Computed values

- WO₃ (tungstia) (P2₁2₁2₁, #19), conduction electrons: r2SCAN+SOC thermoelectric power (TEP) at 900 K with doping of 1e+18 per cubic centimetre -704 μV/K, thermoelectric power (TEP) at 900 K with doping of 1e+19 per cubic centimetre -506 μV/K, thermoelectric power (TEP) at 900 K with doping of 1e+20 per cubic centimetre -310 μV/K, thermoelectric power (TEP) at 900 K with doping of 1e+21 per cubic centimetre -134 μV/K
- Ag₂GaBSe₄ (I4̄, #82), conduction electrons: HSE06+SOC thermoelectric power (TEP) at 300 K with doping of 1e+18 per cubic centimetre -246 μV/K, thermoelectric power (TEP) at 300 K with doping of 1e+19 per cubic centimetre -88 μV/K, thermoelectric power (TEP) at 300 K with doping of 1e+20 per cubic centimetre -24 μV/K